formula & space group & case & theory & remark & result \\
\hline
zirconium nitride (100) (Fm$\bar{3}$m)/barium peroxide (001) (I4/mmm) & - & - & r²SCAN+rVV10 & this method failed a lab check: work of separation & work per unit area to separate the interface into two free surfaces 2.76 J/m2 \\
GaCu$_2$Mg & P4/mmm & - & r²SCAN+D3(BJ) & - & mean density of states in a window of roughly ±0.2 eV centred on E$_F$ 0.235 states/eV per atom; mean carrier speed at the Fermi energy 11.32 10⁵ m/s \\
CuLiCO$_3$ & P2$_1$/c & Cu$_\text{Li}$, growth conditions giving the lowest defect formation energy & r²SCAN with HSE06 band edges & - & formation energy ΔE$_f$ with the Fermi level at the center of the bandgap 0.74 eV \\
Ca2HfO4 & Pbam & - & r2SCAN & - & mean CLTE (100 K) 4.1 ppm/K; mean CLTE (200 K) 8.0 ppm/K; mean CLTE (300 K) 9.8 ppm/K; mean CLTE (400 K) 10.6 ppm/K; mean CLTE (500 K) 11.0 ppm/K; mean CLTE (700 K) 11.4 ppm/K \\
NaSbSeS & R3m & - & r²SCAN shifted to the HSE06 gap & - & computed excess of the optical onset over the energy gap 0.49 eV; direct optical absorption onset E$_{onset}$ at 10 μm⁻¹ 2.14 eV; linear absorption coefficient (direct transitions, 589 nm) 9.5 per μm; ideal solar conversion efficiency of a 0.5 micron thick PV cell without phonon-assisted absorption 19.4 % \\
Ca$_3$RhC$_3$N$_3$ & P6$_3$/m & free carriers (electrons) & r²SCAN+SOC & The undoped crystal's own electrons and holes change the coefficient by 10 μV/K or more up to 10¹⁹ per cm³ at 900 K, and the second set's often at heavier doping and lower temperature too. Those values hang on the gap, and on giving electrons and holes the same relaxation time. r2SCAN usually makes a gap too narrow. HSE06 gives these bands a gap of 1.29 eV & thermoelectric power at 300 K and a carrier density of 1e+18 cm⁻³ -471 uV/K; thermoelectric power at 300 K and a carrier density of 1e+19 cm⁻³ -276 uV/K; thermoelectric power at 300 K and a carrier density of 1e+20 cm⁻³ -108 uV/K; thermoelectric power at 300 K and a carrier density of 1e+21 cm⁻³ -26 uV/K \\
NiTa$_2$S$_5$ & Cmcm & positive charge carriers (holes) & r²SCAN+SOC & The undoped crystal's own electrons and holes change the coefficient by 10 μV/K or more up to 10²⁰ per cm³ at 300 K, up to 10²⁰ at 600 K and up to 10²¹ at 900 K, and the second set's often at heavier doping and lower temperature too. Those values, of which some even have their sign reversed, hang on the gap, and on giving electrons and holes the same relaxation time. r2SCAN usually makes a gap too narrow. HSE06 gives these bands a gap of 0.46 eV & thermoelectric power at 300 K and a carrier density of 1e+18 cm⁻³ -4 uV/K; thermoelectric power at 300 K and a carrier density of 1e+19 cm⁻³ 4 uV/K; thermoelectric power at 300 K and a carrier density of 1e+20 cm⁻³ 65 uV/K \\
ZrCu$_2$Se$_2$S & C2/m & - & r2SCAN & - & formation enthalpy -0.94 eV atom⁻¹ \\